{"formula": "trigonal O6PbTeTi", "sg": "P312", "xc": "DFT (r2SCAN)", "cell volume V (Z = 1) [Å³]": 126.7}
{"formula": "Zn2GeSe4", "sg": "I-4", "xc": "DFT (r2SCAN)", "cell volume V (14 atoms) [Å³]": 334.6}